| Crystal | Space group | Case | Method | Remark | Result |
|---|---|---|---|---|---|
| Zr₄Cu₃P₈ | P4̄m2 | - | DFT (r2SCAN) | - | absorption cross section per unit volume of a small sphere in water from 400 to 700 nm 13 μm²/μm³; absorption cross section per unit volume of a small sphere in water from 700 to 1350 nm 4.6 μm²/μm³ |
| MnAsS4 | C2/m | at 600 K | r2SCAN+rVV10 | metallic, and in good metals electrons carry most of the heat; the lattice part leaves out scattering by electrons, so may be too high | κph 7.1 W/(m·K); lattice thermal conductivity κ_pure of isotopically pure material 7.1 W/(m·K); κ_lat (grain size 100 nm) 5.1 W/(m·K); lattice thermal diffusivity αL 3.4 mm²/s; CV 2.09 MJ/(m³ K); heat-capacity-weighted anharmonic phonon linewidth as a percentage of frequency 2.1 |
| Sr₂AcTaN₄ | Pmn2₁ | - | DFT (r2SCAN) | - | shortest Ta–N distance 1.93 Å; shortest Ac–N distance 2.41 Å; shortest Sr–N distance 2.43 Å |
| MoSi2-type TaNi₂ | - | - | DFT (r2SCAN) | - | calculated E_gap 0.00 eV |
| Mo₂Se₃S | P3m1 | neutral molybdenum monovacancy (V_Mo), molybdenum-rich environment, lattice site 1b: x/a = 1/3, y/b = 2/3, z/c = 0.49 | r2SCAN+rVV10 | - | unrelaxed defect formation energy 6.29 eV; ΔM_tot 4 μ_B |
| Ca₂Ni₆GeC | R3̄m | - | DFT (r2SCAN) | - | Ni quadrupolar coupling constant CQ (absolute value) 2.06 MHz; highest zero-field quadrupole resonance frequency of the Ni nuclei 1.17 MHz; Vzz(Ge) -10.3 ×10²¹ V/m²; germanium electric field gradient (EFG) asymmetry parameter 0.00; Ge quadrupolar coupling constant CQ (absolute value) 48.8 MHz; highest zero-field quadrupole resonance frequency of the Ge nuclei 8.13 MHz |
| TaCuSi | Imma | - | DFT (r2SCAN) | - | Cu quadrupolar coupling constant CQ (absolute value) 29.5 MHz; highest zero-field quadrupole resonance frequency of the Cu nuclei 15.1 MHz; Vzz(Si) 2.35 ×10²¹ V/m²; silicon electric field gradient (EFG) asymmetry parameter 0.11 |
| Ba₂LaTaO₆ | P2₁/c | - | DFT (r2SCAN) | - | mean Ba Bader volume 23.7 Å³; mean La Bader volume 17.8 Å³; mean Ta Bader volume 9.0 Å³; mean O Bader volume 14.6 Å³ |
| SmSF | P4/nmm | - | DFT (r2SCAN) | - | vib. free energy (50 K) 40 meV atom⁻¹; vib. free energy (100 K) 37 meV atom⁻¹; vib. free energy (200 K) 23 meV atom⁻¹; vib. free energy (298 K) -1 meV atom⁻¹; vib. free energy (600 K) -116 meV atom⁻¹; vib. free energy (1000 K) -327 meV atom⁻¹ |
| CuMg₄O₅ | I4/mmm | - | DFT (r2SCAN) | - | ΔR between polarizations at 633 nm 12 points; imaginary part of the interband dielectric function averaged over 800–2500 nm 1.0; average 700–1350 nm optical absorption per particle volume for a small spherical nanoparticle in water 22.1 μm² per μm³; average 400–700 nm optical absorption per particle volume for a small spherical nanoparticle in water 1.5 μm² per μm³ |
| Ba₂Au₄Ge₃Bi | P4̄m2 | - | DFT (r2SCAN) | - | Vzz(Ba) 2.89 ×10²¹ V/m²; barium electric field gradient (EFG) asymmetry parameter 0.43; Ba quadrupolar coupling constant CQ (absolute value) 16.5 MHz; highest zero-field quadrupole resonance frequency of the Ba nuclei 8.49 MHz; Vzz(Bi) -35.9 ×10²¹ V/m²; bismuth electric field gradient (EFG) asymmetry parameter 0.00 |
| Ca₃Fe₃SbSi₂O₁₄ | P321 | - | r2SCAN+U shifted to the HSE06 gap | - | absorption threshold for vertical transitions at α = 1 μm⁻¹ 4.29 eV; calculated absorption edge offset above Eg 0.22 eV; absorption threshold for vertical transitions at α = 10 μm⁻¹ 4.72 eV; direct absorption coefficient at 589 nm 0.00 per μm; maximum theoretical PV efficiency for a 0.5-micrometer-thick absorber (direct absorption only) 0.0 % |